First-principles data

CaMg2P2 [P-3m1] was studied in r2SCANh, where its cell volume (5 atoms) equals 107.7 Å³.
In2Al3Sb4As [R3m] was studied in PET-OMAD-S (machine-learned potential), where its unit cell volume (hexagonal axes) equals 898.4 Å³ and its number of atoms in the cell equals 30.